Calculated properties

Compound & Symmetry & Functional & Result \\
\hline
KMoF4 & P-1 & r2SCAN+U shifted to the HSE06 gap & real part of the refractive index at 589 nm with the electric field 31° off the a axis 1.54; refractive index n at 32° from [010] (λ = 589 nm) 1.54; refractive index n for 589 nm light polarised at 8° to the c axis 1.57 \\
CuPtGaO4 & Imma & r2SCAN shifted to the HSE06 gap & n_a(589 nm) 4.23; refractive index n along [010] at λ = 589 nm 3.75; n_c(589 nm) 3.79 \\